Simulation summary

LaBi10AuTa4O28 (P1); DFT (r2SCAN); volume of the conventional unit cell: 650.3 Å³; number of formula units Z: 1; volume per atom: 14.78 Å³
Heusler LiIrGa₂; PET-OMat-S (machine-learned potential); volume of the conventional unit cell: 227.3 Å³; number of formula units Z: 4
Cu₃PAs (P6̄m2); optB88-vdW; volume of the conventional unit cell (Z = 1): 90.13 Å³
Sr2OS (R-3m); DFT (r2SCAN); volume of the conventional unit cell (hexagonal axes): 264.4 Å³; number of atoms in the cell: 12
PdNiSi₂ (Pmmn); optB88-vdW; volume of the conventional unit cell (Z = 2): 108.0 Å³; volume per atom: 13.50 Å³
Ta₄V (Fmmm); DFT (PBEsol); volume of the conventional unit cell: 335.2 Å³; number of formula units Z: 4
RuNiAl2 (Fm-3m); PET-OMat-S (machine-learned potential); volume of the conventional unit cell: 204.3 Å³; number of atoms in the cell: 16
Pr(HPO₃)(H₂PO₂)·2H₂O (P2₁2₁2₁); r²SCAN+rVV10; volume of the conventional unit cell: 755.5 Å³; number of atoms in the cell: 68
TaO₂(OH) (Cc); r²SCAN+rVV10; volume of the conventional unit cell (20 atoms): 200.4 Å³
lead(II) selenide (PbSe) (P6₃/mmc); DFT (r2SCAN); volume of the conventional unit cell: 118.2 Å³; number of atoms in the cell: 4; volume per atom: 29.56 Å³
Cu₄Ni₂SiGeO₁₀ (Cm); DFT (PBEsol) (remark: doubtful); volume of the conventional unit cell: 408.9 Å³; number of formula units Z: 2
Zn₂SSe (P3m1); DFT (LDA); volume of the conventional unit cell (4 atoms): 79.80 Å³
antimony pentachloride (SbCl₅) (C2/m); PBE+D3; volume of the conventional unit cell: 678.7 Å³; number of formula units Z: 4; volume per atom: 28.28 Å³
ZrTaSi₄ (Amm2); revPBE; volume of the conventional unit cell: 193.4 Å³; number of formula units Z: 2
TaCo₂Ag (P4/mmm); DFT (r2SCAN); volume of the conventional unit cell (Z = 1): 53.17 Å³
In₃Pb₂Se₂ (R3̄m); MACE-MPA-0 (machine-learned potential) (remark: doubtful: it relaxed to a cell whose proportions differ from the given one's by over 8%); volume of the conventional unit cell (hexagonal axes): 607.7 Å³; number of formula units Z: 3
Ge₅Si₃ (Cm); GFN1-xTB (tight binding); volume of the conventional unit cell: 374.6 Å³; number of atoms in the cell: 16
Ga3PAs2 (Cm); PBE+D3(BJ); volume of the conventional unit cell (Z = 4): 534.8 Å³; volume per atom: 22.28 Å³
La₅Al₂ (Ibam); DFT (r2SCAN); volume of the conventional unit cell (28 atoms): 880.9 Å³
K₂BaPtO₄ (I4̄m2); hybrid DFT (HSE06); volume of the conventional unit cell (16 atoms): 279.8 Å³
FeTiSbO6 (P42nm); r²SCAN+U; volume of the conventional unit cell (18 atoms): 196.0 Å³
Li₆P₂Te₇Se (Pm); DFT (PBEsol); volume of the conventional unit cell: 445.4 Å³; number of formula units Z: 1
Nd₂LuGa₅O₁₂ (I4̄2d); DFT (r2SCAN); volume of the conventional unit cell (Z = 8): 1920 Å³
zinc disulfate (ZnS₂O₇) (P2₁/c); DFT (r2SCAN); volume of the conventional unit cell (40 atoms): 582.0 Å³
tellurium disulfide (TeS₂) (C2); DFT (r2SCAN); volume of the conventional unit cell (Z = 2): 176.7 Å³
LaPd₂Sn₂ (P4/nmm); DFT (r2SCAN); volume of the conventional unit cell: 227.5 Å³; number of atoms in the cell: 10
Ti₆ZnSn (P6̄m2); DFT (PBEsol); volume of the conventional unit cell (Z = 1): 132.6 Å³
LaMg₂AsS₅ (P1̄); r²SCAN+rVV10; volume of the conventional unit cell (Z = 8): 1490 Å³
Pt3Sb (I4/mmm); DFT (r2SCAN); volume of the conventional unit cell (16 atoms): 269.0 Å³
Zn2I5Cl (P21/m); r²SCANh; volume of the conventional unit cell: 626.1 Å³; number of atoms in the cell: 16
Ba₂AuO₂F (R3̄m); DFT (PBEsol); volume of the conventional unit cell (hexagonal axes): 393.0 Å³; number of formula units Z: 3
CoSc6I10 (P-1); r²SCAN+rVV10; volume of the conventional unit cell (Z = 1): 544.7 Å³